Calculated properties

According to PBE, cubic germanium monosulfide in Fm-3m has a unit cell volume (8 atoms) of 160.5 Å³ and a volume per atom of 20.06 Å³.
According to PBEsol, Ti2Tc5Ge2 in P3m1 has a unit cell volume of 126.3 Å³, a number of formula units Z of 1 and a volume per atom of 14.03 Å³.
According to r2SCAN, orthorhombic zinc tin nitride in Pna21 has a unit cell volume of 215.5 Å³, a number of atoms in the cell of 16 and a volume per atom of 13.47 Å³.
At the r2SCAN+rVV10 level, BaCa2LaCu in P4/mmm shows a unit cell volume (Z = 1) of 194.5 Å³.
At the r2SCAN level, SrPdAg in Cmcm shows a unit cell volume (Z = 4) of 278.3 Å³ and a volume per atom of 23.19 Å³.
At the MACE-MPA-0 (machine-learned potential) level, Bi3AlO in Pm-3m shows a unit cell volume of 130.1 Å³ and a number of atoms in the cell of 5.
At the PBE level, rock-salt TiN in Fm-3m shows a unit cell volume (Z = 4) of 76.67 Å³.
At the r2SCAN+rVV10 level, sodium orthoniobate (Na3NbO4) in C2/m shows a unit cell volume (Z = 8) of 763.5 Å³ and a volume per atom of 11.93 Å³.
According to PET-OMat-S (machine-learned potential), NiCu3 in P4/mmm has a unit cell volume of 45.88 Å³ and a number of atoms in the cell of 4.
At the r2SCAN+rVV10 level, titanium ditelluride (TiTe2) in R-3m shows a unit cell volume (hexagonal axes, Z = 3) of 254.3 Å³.
According to r2SCAN, Mn5Ga2Al in I4/mmm has a unit cell volume of 224.5 Å³ and a number of formula units Z of 2.
At the HSE06 level, InSbV2O8 in P2 shows a unit cell volume (12 atoms) of 238.6 Å³ and a volume per atom of 19.88 Å³.
At the r2SCAN level, Zr3In3Al2 in P-62m shows a unit cell volume (8 atoms) of 167.8 Å³.
According to r2SCAN+rVV10, SrPdF4 in I4/mcm has a unit cell volume of 356.6 Å³ and a number of formula units Z of 4.
At the r2SCAN level, AlHTe in R-3 shows a unit cell volume (hexagonal axes, 54 atoms) of 1371 Å³.
According to LDA, Pd8Sn2As in P4/mmm has a unit cell volume (Z = 1) of 169.2 Å³.
At the PBE level, lead metastannate (PbSnO3) in P4mm (remark: doubtful) shows a unit cell volume of 70.86 Å³ and a number of formula units Z of 1.
According to HSE06, α-BiB3O6 in C2 has a unit cell volume (Z = 2) of 237.2 Å³ and a volume per atom of 11.86 Å³.
At the vdW-DF-C09 level, LiFeN in P63mc shows a unit cell volume of 62.75 Å³, a number of atoms in the cell of 6 and a volume per atom of 10.46 Å³.
According to TM, PdGa in Pm-3m has a unit cell volume (2 atoms) of 28.67 Å³.
According to rev-vdW-DF2, antimony sulfobromide (SbSBr) in R-3m has a unit cell volume (hexagonal axes) of 508.0 Å³ and a number of atoms in the cell of 18.
At the PBEsol level, C3Si2 in R3m shows a unit cell volume (hexagonal axes) of 290.7 Å³ and a number of atoms in the cell of 30.
According to rev-vdW-DF2, Al8Se7S in Pm has a unit cell volume (16 atoms) of 394.5 Å³.
At the PBEsol level, In5N4As in Imm2 shows a unit cell volume (20 atoms) of 348.6 Å³ and a volume per atom of 17.43 Å³.